Computed values

Calculations on W<sub>2</sub>TiCr<sub>2</sub>N<sub>5</sub> (#187) (P-6m2 chemical order, 10% hetero-pairs) with DFT-r2SCAN yield a net magnetization of 0.25 Bohr magnetons per atom. Calculations on Sr3Ag2 (R-3) with r2SCAN+rVV10 yield a net magnetization of 0.00 Bohr magnetons per atom. With r2SCAN+rVV10, we obtain for RbTl2NpCl6 (R3) a net magnetization of 0.40 Bohr magnetons per atom. Calculations on ReAlCl<sub>8</sub> (#63) with r2SCAN+rVV10 yield a net magnetization of 0.20 Bohr magnetons per atom. Calculations on Zn<sub>4</sub>Mg<sub>7</sub>La<sub>3</sub> (#12) with DFT-r2SCAN yield a net magnetization of 0.04 Bohr magnetons per atom. Calculations on ReCd<sub>15</sub>O<sub>8</sub>Te<sub>8</sub> (#5) with DFT-r2SCAN (remark: the magnetic order is undecided) yield a net magnetization of 0.06 Bohr magnetons per atom. Calculations on NiCoLa<sub>2</sub>C (#123) with DFT-r2SCAN yield a net magnetization of 0.00 Bohr magnetons per atom. With DFT (LDA), we obtain for LiMnPt2Sn2 (P-4m2) a net magnetization of 0.58 Bohr magnetons per atom. Calculations on Cu2HgO4 (I41/amd) with r2SCAN+U yield a net magnetization of 0.00 Bohr magnetons per atom. Calculations on PuRb<sub>12</sub>O<sub>7</sub> (#148) with r2SCAN+rVV10 yield a net magnetization of 0.05 Bohr magnetons per atom. Calculations on NiTi<sub>2</sub> (#227) with DFT-r2SCAN (remark: the magnetic order is undecided) yield a net magnetization of 0.09 Bohr magnetons per atom. Calculations on ScCoLiF<sub>6</sub> (#163) with r2SCAN+U yield a net magnetization of 0.33 Bohr magnetons per atom.